Formula, Symmetry, Theory, Result
C10H10N4O, P-1, r²SCAN+rVV10, electric field gradient (EFG) Vzz at oxygen nuclei -13.7 ×10²¹ V/m²; O-site field-gradient asymmetry parameter 0.85; O NQCC (absolute value) 8.50 MHz; highest O NQR frequency 2.30 MHz
VCl2F2, P2/c, r²SCAN+U+rVV10, electric field gradient (EFG) Vzz at vanadium nuclei 10.3 ×10²¹ V/m²; V-site field-gradient asymmetry parameter 0.31; V NQCC (absolute value) 12.9 MHz; highest V NQR frequency 2.75 MHz; electric field gradient (EFG) Vzz at chlorine nuclei 9.23 ×10²¹ V/m²; Cl-site field-gradient asymmetry parameter 0.32
Sc4NiRu3, P4/mmm, DFT-r2SCAN, electric field gradient (EFG) Vzz at scandium nuclei 0.69 ×10²¹ V/m²; Sc-site field-gradient asymmetry parameter 0.84; Sc NQCC (absolute value) 3.69 MHz; highest Sc NQR frequency 0.731 MHz
SrLaMgTaO6, Pc, DFT-r2SCAN, electric field gradient (EFG) Vzz at tantalum nuclei -2.76 ×10²¹ V/m²; Ta-site field-gradient asymmetry parameter 0.90; Ta NQCC (absolute value) 211 MHz; highest Ta NQR frequency 41.3 MHz
Y4Ru3Au, P4/mmm, DFT-r2SCAN, electric field gradient (EFG) Vzz at yttrium nuclei 1.24 ×10²¹ V/m²; Y-site field-gradient asymmetry parameter 0.75
CaAu2, P6/mmm, DFT-r2SCAN, electric field gradient (EFG) Vzz at calcium nuclei 0.17 ×10²¹ V/m²; Ca-site field-gradient asymmetry parameter 0.00; Ca NQCC (absolute value) 0.163 MHz; highest Ca NQR frequency 0.035 MHz
C8H16N2O6, P21/c, r²SCAN+rVV10, electric field gradient (EFG) Vzz at nitrogen nuclei -2.85 ×10²¹ V/m²; N-site field-gradient asymmetry parameter 0.85; N NQCC (absolute value) 1.41 MHz; highest N NQR frequency 1.36 MHz
BaAl2Se4, I422, r²SCAN+rVV10, electric field gradient (EFG) Vzz at barium nuclei 5.05 ×10²¹ V/m²; Ba-site field-gradient asymmetry parameter 0.00; Ba NQCC (absolute value) 28.8 MHz; highest Ba NQR frequency 14.4 MHz; electric field gradient (EFG) Vzz at aluminum nuclei -0.61 ×10²¹ V/m²; Al-site field-gradient asymmetry parameter 0.59
Zr3S, Cmcm, DFT-r2SCAN, electric field gradient (EFG) Vzz at sulfur nuclei 1.98 ×10²¹ V/m²; S-site field-gradient asymmetry parameter 0.36; S NQCC (absolute value) 3.32 MHz; highest S NQR frequency 1.70 MHz
CuMn2Se2S2, F-43m, DFT-r2SCAN, electric field gradient (EFG) Vzz at manganese nuclei 0.02 ×10²¹ V/m²; electric field gradient (EFG) Vzz at selenium nuclei -1.12 ×10²¹ V/m²; Se-site field-gradient asymmetry parameter 0.00; electric field gradient (EFG) Vzz at sulfur nuclei 1.93 ×10²¹ V/m²; S-site field-gradient asymmetry parameter 0.00; S NQCC (absolute value) 3.24 MHz
ScRuSb, Pnma, DFT-r2SCAN, electric field gradient (EFG) Vzz at scandium nuclei -3.17 ×10²¹ V/m²; Sc-site field-gradient asymmetry parameter 0.39; Sc NQCC (absolute value) 16.9 MHz; highest Sc NQR frequency 3.56 MHz; electric field gradient (EFG) Vzz at ruthenium nuclei -6.98 ×10²¹ V/m²; Ru-site field-gradient asymmetry parameter 0.89
CaPt2, P63/mmc, DFT-r2SCAN, electric field gradient (EFG) Vzz at calcium nuclei -0.11 ×10²¹ V/m²; Ca-site field-gradient asymmetry parameter 0.00; Ca NQCC (absolute value) 0.113 MHz; highest Ca NQR frequency 0.024 MHz
MoPd6Cu, P4/mmm, DFT-r2SCAN, electric field gradient (EFG) Vzz at molybdenum nuclei 1.67 ×10²¹ V/m²; Mo-site field-gradient asymmetry parameter 0.00; Mo NQCC (absolute value) 0.891 MHz; highest Mo NQR frequency 0.267 MHz; electric field gradient (EFG) Vzz at copper nuclei 1.21 ×10²¹ V/m²; Cu-site field-gradient asymmetry parameter 0.00
CaAg6Al4, P-6m2, DFT-r2SCAN, electric field gradient (EFG) Vzz at calcium nuclei -0.97 ×10²¹ V/m²; Ca-site field-gradient asymmetry parameter 0.00; Ca NQCC (absolute value) 0.954 MHz; highest Ca NQR frequency 0.204 MHz
RhPSe, Pbca, DFT-r2SCAN, electric field gradient (EFG) Vzz at rhodium nuclei 2.47 ×10²¹ V/m²; Rh-site field-gradient asymmetry parameter 0.60; electric field gradient (EFG) Vzz at phosphorus nuclei 9.29 ×10²¹ V/m²; P-site field-gradient asymmetry parameter 0.07; electric field gradient (EFG) Vzz at selenium nuclei 17.6 ×10²¹ V/m²; Se-site field-gradient asymmetry parameter 0.19
CuIrTeO6, C2/c, r²SCAN+U, electric field gradient (EFG) Vzz at copper nuclei -19.7 ×10²¹ V/m²; Cu-site field-gradient asymmetry parameter 0.52; Cu NQCC (absolute value) 105 MHz; highest Cu NQR frequency 54.6 MHz; electric field gradient (EFG) Vzz at tellurium nuclei 8.04 ×10²¹ V/m²; Te-site field-gradient asymmetry parameter 0.59
CaIrGa2Al2, Pmma, DFT-r2SCAN, electric field gradient (EFG) Vzz at calcium nuclei -2.50 ×10²¹ V/m²; Ca-site field-gradient asymmetry parameter 0.77; Ca NQCC (absolute value) 2.47 MHz; highest Ca NQR frequency 0.496 MHz; electric field gradient (EFG) Vzz at gallium nuclei 4.34 ×10²¹ V/m²; Ga-site field-gradient asymmetry parameter 0.53
CsRbBeF4, P21/m, DFT-r2SCAN, electric field gradient (EFG) Vzz at cesium nuclei 5.21 ×10²¹ V/m²; Cs-site field-gradient asymmetry parameter 0.51; Cs NQCC (absolute value) 0.432 MHz; highest Cs NQR frequency 0.090 MHz; electric field gradient (EFG) Vzz at rubidium nuclei -3.47 ×10²¹ V/m²; Rb-site field-gradient asymmetry parameter 0.12
Ho5Zr3Ni16As12, P-62m, DFT-r2SCAN, electric field gradient (EFG) Vzz at zirconium nuclei -4.20 ×10²¹ V/m²; Zr-site field-gradient asymmetry parameter 0.45; Zr NQCC (absolute value) 17.9 MHz; highest Zr NQR frequency 5.17 MHz
C14H20N2O10, P-1, r²SCAN+rVV10, electric field gradient (EFG) Vzz at nitrogen nuclei -12.6 ×10²¹ V/m²; N-site field-gradient asymmetry parameter 0.05; N NQCC (absolute value) 6.24 MHz; highest N NQR frequency 4.76 MHz
Hg3SnTe2F6, P-3m1, r²SCAN+rVV10, electric field gradient (EFG) Vzz at tin nuclei 3.19 ×10²¹ V/m²; Sn-site field-gradient asymmetry parameter 0.00; electric field gradient (EFG) Vzz at tellurium nuclei -18.3 ×10²¹ V/m²; Te-site field-gradient asymmetry parameter 0.00; electric field gradient (EFG) Vzz at fluorine nuclei 10.6 ×10²¹ V/m²; F-site field-gradient asymmetry parameter 0.13
HfPt4Al3, R-3m, DFT-r2SCAN, electric field gradient (EFG) Vzz at hafnium nuclei -5.83 ×10²¹ V/m²; Hf-site field-gradient asymmetry parameter 0.00; Hf NQCC (absolute value) 475 MHz; highest Hf NQR frequency 102 MHz
C14H19NO3S, P-1, r²SCAN+rVV10, electric field gradient (EFG) Vzz at nitrogen nuclei -11.2 ×10²¹ V/m²; N-site field-gradient asymmetry parameter 0.11; N NQCC (absolute value) 5.55 MHz; highest N NQR frequency 4.32 MHz; electric field gradient (EFG) Vzz at sulfur nuclei 3.38 ×10²¹ V/m²; S-site field-gradient asymmetry parameter 0.26
NbMoS4, P-6m2, r²SCAN+rVV10, electric field gradient (EFG) Vzz at niobium nuclei -7.86 ×10²¹ V/m²; Nb-site field-gradient asymmetry parameter 0.06; Nb NQCC (absolute value) 60.8 MHz; highest Nb NQR frequency 10.1 MHz; electric field gradient (EFG) Vzz at molybdenum nuclei -8.36 ×10²¹ V/m²; Mo-site field-gradient asymmetry parameter 0.00